{"formula": "MgPdAu6", "sg": "No. 187", "xc": "r²SCAN", "distance to the convex hull [meV per atom]": 31, "cohesive energy [eV/atom]": 3.53, "electronic density of states at the Fermi level N(E_F) [per eV per atom]": 0.36, "γ_band [mJ/(mol K²)]": 6.72, "theoretical density [g cm⁻³]": 15.96, "SOC-corrected formation energy [eV/atom]": -0.243}
{"formula": "Pd2CuAg", "sg": "No. 123", "xc": "r²SCAN", "distance to the convex hull [meV per atom]": 15, "cohesive energy [eV/atom]": 3.83, "electronic density of states at the Fermi level N(E_F) [per eV per atom]": 0.45, "γ_band [mJ/(mol K²)]": 4.24, "theoretical density [g cm⁻³]": 10.9}
{"formula": "Ta2V3Ge", "sg": "No. 194", "xc": "r²SCAN", "distance to the convex hull [meV per atom]": 18, "cohesive energy [eV/atom]": 5.92, "electronic density of states at the Fermi level N(E_F) [per eV per atom]": 1.14, "γ_band [mJ/(mol K²)]": 16.08, "theoretical density [g cm⁻³]": 10.9, "SOC-corrected formation energy [eV/atom]": -0.290}
{"formula": "Sr2LaIn2Sb4", "sg": "C2/m", "xc": "r2SCAN+rVV10", "distance to the convex hull [meV per atom]": 106, "cohesive energy [eV/atom]": 3.59, "electronic density of states at the Fermi level N(E_F) [per eV per atom]": 0.48, "γ_band [mJ/(mol K²)]": 10.17, "theoretical density [g cm⁻³]": 5.83, "SOC-corrected formation energy [eV/atom]": -0.856}
{"formula": "SrCuSn2", "sg": "No. 63", "xc": "r²SCAN", "S_vib(50 K) [J/(mol K)]": 27.6, "S_vib(100 K) [J/(mol K)]": 73.2, "S_vib(200 K) [J/(mol K)]": 134.4, "S_vib(298 K) [J/(mol K)]": 172.8, "S_vib(600 K) [J/(mol K)]": 241.6, "S_vib(1000 K) [J/(mol K)]": 292.4}
{"formula": "TmMo6Se8", "sg": "No. 148", "xc": "r²SCAN", "distance to the convex hull [meV per atom]": 27, "electronic density of states at the Fermi level N(E_F) [per eV per atom]": 0.49, "γ_band [mJ/(mol K²)]": 17.4, "theoretical density [g cm⁻³]": 7.47}
{"formula": "SnTiGe2Te2", "sg": "P4mm", "xc": "PBEsol+DMFT", "electronic heat capacity coefficient [mJ/(mol K²)]": 5.562}
{"formula": "VNi8", "sg": "No. 139", "xc": "PBEsol+DMFT", "electronic heat capacity coefficient [mJ/(mol K²)]": 49.221}
{"formula": "BaSrAgCuO4", "sg": "No. 47", "case": "+1.2% shear strain between [100] and [001]", "xc": "PBEsol+DMFT", "electronic heat capacity coefficient [mJ/(mol K²)]": 2.216}
{"formula": "MgTiPdPt", "sg": "F-43m", "xc": "r²SCAN", "distance to the convex hull [meV per atom]": 60, "cohesive energy [eV/atom]": 4.85, "electronic density of states at the Fermi level N(E_F) [per eV per atom]": 0.72, "γ_band [mJ/(mol K²)]": 6.80, "theoretical density [g cm⁻³]": 9.96, "SOC-corrected formation energy [eV/atom]": -0.792}
{"formula": "Zn3Ga4Al2", "sg": "No. 156", "xc": "r²SCAN", "distance to the convex hull [meV per atom]": 126, "cohesive energy [eV/atom]": 2.42, "electronic density of states at the Fermi level N(E_F) [per eV per atom]": 0.34, "γ_band [mJ/(mol K²)]": 7.29, "theoretical density [g cm⁻³]": 5.90}
{"formula": "Sr3Mg4Au4", "sg": "No. 71", "xc": "r²SCAN", "distance to the convex hull [meV per atom]": 3, "cohesive energy [eV/atom]": 3.00, "electronic density of states at the Fermi level N(E_F) [per eV per atom]": 0.42, "γ_band [mJ/(mol K²)]": 11.0, "theoretical density [g cm⁻³]": 6.93, "SOC-corrected formation energy [eV/atom]": -0.655}
{"formula": "Li3Ba2TaN4", "sg": "No. 15", "xc": "r²SCAN", "S_vib(50 K) [J/(mol K)]": 27, "S_vib(100 K) [J/(mol K)]": 77, "S_vib(200 K) [J/(mol K)]": 167, "S_vib(298 K) [J/(mol K)]": 240, "S_vib(600 K) [J/(mol K)]": 392, "S_vib(1000 K) [J/(mol K)]": 514}
{"formula": "Ca2ScPd4Ga3", "sg": "No. 115", "xc": "r²SCAN", "distance to the convex hull [meV per atom]": 41, "cohesive energy [eV/atom]": 4.10, "electronic density of states at the Fermi level N(E_F) [per eV per atom]": 0.53, "γ_band [mJ/(mol K²)]": 12.5, "theoretical density [g cm⁻³]": 6.51}
{"formula": "LiSr6Ca4Cr6O26", "sg": "No. 147", "case": "double counting: following, bands: pbesol, kelvin: 600", "xc": "PBEsol+DMFT at 600 K", "magnetic-ion share of the DMFT DOS at the gap edge where that share is smaller (0 if gapless or if a wide band sets the gap) [%]": 0.00, "electronic heat capacity coefficient by DMFT [mJ/(mol K²)]": 284}
{"formula": "K2Cd2F7", "sg": "No. 65", "xc": "r²SCAN", "distance to the convex hull [meV per atom]": 84, "cohesive energy [eV/atom]": 3.30, "electronic density of states at the Fermi level N(E_F) [per eV per atom]": 0.69, "γ_band [mJ/(mol K²)]": 17.8, "theoretical density [g cm⁻³]": 4.11}